Computed values

pyrite-type CdSe2 | DFT-HSE06 | calculated least direct gap 1.72 eV
LaYO2(O2) (space group Cm) | GW (G0W0 from r2SCAN) | calculated least direct gap 6.28 eV | quasiparticle weight at valence top 0.77 | quasiparticle weight at conduction bottom 0.82 | calculated band gap with spin-orbit coupling 6.15 eV | calculated least direct gap with spin-orbit coupling 6.27 eV
monoclinic SrFe3(P2O7)2 (space group P21/c) | r2SCAN+U | calculated least direct gap 3.36 eV
cubic LiVOsSi (space group F-43m) | DFT-HSE06 | calculated least direct gap 1.54 eV | calculated band gap with spin-orbit coupling 0.71 eV | calculated least direct gap with spin-orbit coupling 1.33 eV
rhombohedral PtBr3 (space group R-3) | r2SCAN+rVV10 | calculated least direct gap 1.14 eV | calculated band gap with spin-orbit coupling 1.05 eV
tetragonal Al2SbSe4 (space group P4/nnc) | HSE06+D3 | calculated least direct gap 2.74 eV | density 4.74 g/cm³ | energy above competing phases 12 meV/atom
CaBi2O6 (space group P-31m) | DFT-HSE06 | calculated least direct gap 2.83 eV | calculated band gap with spin-orbit coupling 2.67 eV | calculated least direct gap with spin-orbit coupling 2.87 eV
triclinic Hg7InS6Cl5 (space group P-1), geometry from r2SCAN plus rVV10 nonlocal correlation | r2SCANh | calculated least direct gap 2.51 eV